Simulation summary

Fe<sub>3</sub>Ni<sub>6</sub>PdPt<sub>2</sub> (Pmm2) was studied in TM (remark: another spin order may be lower), where its magnetic moment per formula unit equals 14.44 μB. Within r2SCAN+rVV10, BaCuO<sub>2</sub> (Cmcm) is found to have a magnetic moment per formula unit of 0.00 μB. Within LDA, Co<sub>3</sub>IrRh<sub>2</sub> (Cm) (remark: another spin order may be lower) is found to have a magnetic moment per formula unit of 5.10 μB. Within GGA-PBE, AsSr<sub>3</sub>Te<sub>2</sub> (P6<sub>3</sub>/mcm) is found to have a magnetic moment per formula unit of 0.00 μB.